Simulation summary

compound & space group & theory & result & measured \\
\hline
Sn2InSbSe5 & Cmc21, no. 36 & r2SCAN+rVV10 shifted to the HSE06 gap & refractive index at long wavelengths 3.77; electronic permittivity 14.2; refractive index at 589 nm 5.20; birefringence at long wavelengths 0.354; birefringence at 589 nm 1.269; onset of direct absorption at 1 per μm 1.38 eV & - \\
K3Sm(PO4)2 & P21/m & r2SCAN shifted to the HSE06 gap & refractive index at long wavelengths 1.64; electronic permittivity 2.70; refractive index at 589 nm 1.66; birefringence at long wavelengths 0.011; birefringence at 589 nm 0.012; Abbe number 70 & - \\
ReLaNa2N4 & Pmn21, no. 31 & r2SCAN shifted to the HSE06 gap & refractive index at long wavelengths 2.27; electronic permittivity 5.13; refractive index at 589 nm 2.39; birefringence at long wavelengths 0.180; birefringence at 589 nm 0.228; Abbe number 13 & - \\
BiMgRaH & P3m1, no. 156 & r2SCAN+rVV10 shifted to the HSE06 gap & refractive index at long wavelengths 2.93; electronic permittivity 8.61; refractive index at 589 nm 3.67; birefringence at long wavelengths 0.249; birefringence at 589 nm 0.625; onset of direct absorption at 1 per μm 2.17 eV & - \\
WY2Ba3O9 & Immm, no. 71 & r2SCAN shifted to the HSE06 gap & refractive index at long wavelengths 2.03; electronic permittivity 4.12; refractive index at 589 nm 2.08; birefringence at long wavelengths 0.000; birefringence at 589 nm 0.001; Abbe number 28 & - \\
CdTl2RbF5 & Immm, no. 71 & r2SCAN shifted to the HSE06 gap & refractive index at long wavelengths 1.74; electronic permittivity 3.04; refractive index at 589 nm 1.78; birefringence at long wavelengths 0.002; birefringence at 589 nm 0.006; Abbe number 26 & - \\
UPbBa2O6 & Fm-3m, no. 225 & r2SCAN shifted to the HSE06 gap & refractive index at long wavelengths 2.17; electronic permittivity 4.69; refractive index at 589 nm 2.25; onset of direct absorption at 1 per μm 3.53 eV; calculated onset above band gap 0.96 eV; onset of direct absorption at 10 per μm 4.33 eV & - \\
Cs3Sb & P63/mmc & r2SCAN+rVV10 shifted to the HSE06 gap & refractive index at long wavelengths 2.60; electronic permittivity 6.77; refractive index at 589 nm 2.72; birefringence at long wavelengths 0.041; birefringence at 589 nm 0.545; onset of direct absorption at 1 per μm 0.93 eV & Cs3Sb (phase not stated): refractive index 3.61 (at 1064 nm) \\
Mg2SnSiP4 & I-4 & r2SCAN shifted to the HSE06 gap & refractive index at long wavelengths 2.81; electronic permittivity 7.90; refractive index at 589 nm 3.12; birefringence at long wavelengths 0.042; birefringence at 589 nm 0.077; onset of direct absorption at 1 per μm 2.82 eV & - \\
CuCaBa2Sb2F14 & C2/c, no. 15 & r2SCAN shifted to the HSE06 gap & refractive index at long wavelengths 1.58; electronic permittivity 2.49; refractive index at 589 nm 1.59; birefringence at long wavelengths 0.013; birefringence at 589 nm 0.014; Abbe number 57 & - \\
C6H8N2S4 & P21/c, no. 14 & r2SCAN+rVV10 shifted to the HSE06 gap & refractive index at long wavelengths 1.96; electronic permittivity 3.85; refractive index at 589 nm 2.05; birefringence at long wavelengths 0.206; birefringence at 589 nm 0.268; Abbe number 14 & - \\
NaBiGe2Cl8 & P-1 & r2SCAN+rVV10 shifted to the HSE06 gap & refractive index at long wavelengths 2.06; electronic permittivity 4.24; refractive index at 589 nm 2.16; birefringence at long wavelengths 0.093; birefringence at 589 nm 0.129; Abbe number 14 & - \\
Tl2YScTe4 & P2/m & r2SCAN shifted to the HSE06 gap + SOC & refractive index at long wavelengths 3.16; electronic permittivity 9.97; refractive index at 589 nm 3.95; birefringence at long wavelengths 0.114; birefringence at 589 nm 0.137; onset of direct absorption at 1 per μm 1.61 eV & - \\
U3K4O10 & Cmmm, no. 65 & r2SCAN+U shifted to the HSE06 gap & refractive index at long wavelengths 1.94; electronic permittivity 3.77; refractive index at 589 nm 1.99; birefringence at long wavelengths 0.022; birefringence at 589 nm 0.018; Abbe number 26 & - \\
RaHBr & P4/nmm, no. 129 & r2SCAN+rVV10 shifted to the HSE06 gap & refractive index at long wavelengths 1.90; electronic permittivity 3.62; refractive index at 589 nm 1.94; birefringence at long wavelengths 0.009; birefringence at 589 nm 0.008; Abbe number 30 & - \\
C13H8CuF3N2Se & C2/m, no. 12 & r2SCAN+rVV10 shifted to the HSE06 gap & refractive index at long wavelengths 1.94; electronic permittivity 3.75; refractive index at 589 nm 2.10; birefringence at long wavelengths 0.486; birefringence at 589 nm 0.699; onset of direct absorption at 1 per μm 1.97 eV & - \\
Pt2Y2S7 & Fd-3m, no. 227 & r2SCAN shifted to the HSE06 gap & refractive index at long wavelengths 3.40; electronic permittivity 11.6; refractive index at 589 nm 3.68; onset of direct absorption at 1 per μm 1.22 eV; calculated onset above band gap 0.16 eV; onset of direct absorption at 10 per μm 1.84 eV & - \\
Mg2Mn3O8 & C2/m & r2SCAN+U shifted to the HSE06 gap & refractive index at long wavelengths 2.25; electronic permittivity 5.07; refractive index at 589 nm 2.35; birefringence at long wavelengths 0.156; birefringence at 589 nm 0.177; Abbe number 16 & - \\
RbCu3Se2 & P-3m1 & r2SCAN+rVV10 shifted to the HSE06 gap & refractive index at long wavelengths 2.32; electronic permittivity 5.37; refractive index at 589 nm 2.58; birefringence at long wavelengths 0.224; birefringence at 589 nm 0.454; onset of direct absorption at 1 per μm 2.56 eV & - \\
lead chlorofluoride & Pnma, no. 62 & r2SCAN shifted to the HSE06 gap + SOC & refractive index at long wavelengths 2.08; electronic permittivity 4.34; refractive index at 589 nm 2.15; birefringence at long wavelengths 0.032; birefringence at 589 nm 0.033; Abbe number 21 & PbClF (matlockite, P4/nmm): refractive index 2.1 (at 589 nm) \\
CuPuSnS3 & P21/m & r2SCAN shifted to the HSE06 gap & refractive index at long wavelengths 2.85; electronic permittivity 8.10; refractive index at 589 nm 3.31; birefringence at long wavelengths 0.082; birefringence at 589 nm 0.464; onset of direct absorption at 1 per μm 1.79 eV & - \\
Mo2NdTlO8 & P4/nnc, no. 126 & r2SCAN shifted to the HSE06 gap & refractive index at long wavelengths 2.09; electronic permittivity 4.37; refractive index at 589 nm 2.15; birefringence at long wavelengths 0.033; birefringence at 589 nm 0.038; Abbe number 25 & - \\
Cs2(SH)I & P21/m & r2SCAN+rVV10 shifted to the HSE06 gap & refractive index at long wavelengths 1.82; electronic permittivity 3.30; refractive index at 589 nm 1.86; birefringence at long wavelengths 0.035; birefringence at 589 nm 0.036; Abbe number 29 & - \\
Bi3InSn2Se8 & C2/m & r2SCAN+rVV10 shifted to the HSE06 gap & refractive index at long wavelengths 3.91; electronic permittivity 15.3; refractive index at 589 nm 4.99; birefringence at long wavelengths 0.402; birefringence at 589 nm 0.612; onset of direct absorption at 1 per μm 1.07 eV & - \\
SrBaOTe & Cmcm, no. 63 & r2SCAN+rVV10 shifted to the HSE06 gap & refractive index at long wavelengths 2.16; electronic permittivity 4.69; refractive index at 589 nm 2.28; birefringence at long wavelengths 0.039; birefringence at 589 nm 0.058; Abbe number 13 & - \\
CePbTl2Se4 & P2/m, no. 10 & r2SCAN+rVV10 shifted to the HSE06 gap & refractive index at long wavelengths 3.18; electronic permittivity 10.1; refractive index at 589 nm 3.42; birefringence at long wavelengths 0.062; birefringence at 589 nm 0.113; onset of direct absorption at 1 per μm 1.09 eV & - \\
RbNdIn2I6 & R3 & r2SCAN+rVV10 shifted to the HSE06 gap & refractive index at long wavelengths 2.13; electronic permittivity 4.54; refractive index at 589 nm 2.29; birefringence at long wavelengths 0.046; birefringence at 589 nm 0.080; Abbe number 8.3 & - \\
CrBrF6 & P21 & r2SCAN+rVV10 shifted to the HSE06 gap & refractive index at long wavelengths 1.62; electronic permittivity 2.64; refractive index at 589 nm 1.65; birefringence at long wavelengths 0.166; birefringence at 589 nm 0.178; Abbe number 40 & - \\
PbSr3Br6Cl2 & C2/m, no. 12 & r2SCAN+rVV10 shifted to the HSE06 gap & refractive index at long wavelengths 1.83; electronic permittivity 3.33; refractive index at 589 nm 1.87; birefringence at long wavelengths 0.046; birefringence at 589 nm 0.051; Abbe number 25 & - \\
Bi2OS2 & Ibam, no. 72 & r2SCAN shifted to the HSE06 gap + SOC & refractive index at long wavelengths 3.55; electronic permittivity 12.6; refractive index at 589 nm 4.75; birefringence at long wavelengths 0.770; birefringence at 589 nm 1.646; onset of direct absorption at 1 per μm 1.74 eV & - \\
RbAgPuBr6 & P-31c & r2SCAN+rVV10 shifted to the HSE06 gap & refractive index at long wavelengths 1.92; electronic permittivity 3.70; refractive index at 589 nm 1.79; birefringence at long wavelengths 0.145; birefringence at 589 nm 0.127; onset of direct absorption at 1 per μm 1.46 eV & - \\
La2NiSnO6 & P21/c & r2SCAN+U shifted to the HSE06 gap & refractive index at long wavelengths 2.05; electronic permittivity 4.21; refractive index at 589 nm 2.09; birefringence at long wavelengths 0.025; birefringence at 589 nm 0.026; Abbe number 39 & - \\